{"formula": "Ag3Al2F9", "sg": "R-3c", "xc": "r²SCAN", "energy above hull [meV/atom]": 90, "cohesive energy [eV/atom]": 4.34, "density [g/cm³]": 5.37}
{"formula": "TiCoRhIr", "sg": "Pmmm", "xc": "r²SCAN", "colour CIELAB (L*)": 83, "colour CIELAB (a*)": -1, "colour CIELAB (b*)": -4, "colour CIELAB (C*)": 4}